Computed values

At the r2SCAN+rVV10 level, cubic SrZr3N4 (space group Pm-3m) shows a total magnetic moment per formula unit of 0.00 μB. At the DFT-r2SCAN level, cubic PtBe (space group Pm-3m) shows a total magnetic moment per formula unit of 0.00 μB. At the DFT-r2SCAN level, cubic Co2FeSi (space group Fm-3m) shows a total magnetic moment per formula unit of 5.97 μB. At the PBE+U level, orthorhombic Eu5Bi2P2 (space group Cmce) (remark: another spin order may be lower) shows a total magnetic moment per formula unit of 34.9 μB. At the DFT-PBE level, hexagonal Ta3W2Al3 (space group P63/mcm) shows a total magnetic moment per formula unit of 0.00 μB. At the DFT-r2SCAN level, monoclinic boron trisulfide (space group Cc) shows a total magnetic moment per formula unit of 0.00 μB. According to DFT-r2SCAN, orthorhombic LaGaSb2 (space group C2221) has a total magnetic moment per formula unit of 0.00 μB. At the DFT-r2SCAN level, monoclinic FeNiW2O8 (space group C2/m) (remark: another spin order may be lower) shows a total magnetic moment per formula unit of 6.0 μB. At the DFT-HSE06 level, RbSmC2O6 (space group C2/c) (remark: other calculations of this phase find no net moment) shows a total magnetic moment per formula unit of 5.0 μB. At the r2SCAN+rVV10 level, monoclinic MgSnO (space group C2/m) shows a total magnetic moment per formula unit of 0.00 μB. According to DFT-HSE06, monoclinic Pb3TiO5 (space group P21) has a total magnetic moment per formula unit of 0.00 μB. According to DFT-PBE, cubic YPd2Cd (space group Fm-3m) has a total magnetic moment per formula unit of 0.00 μB.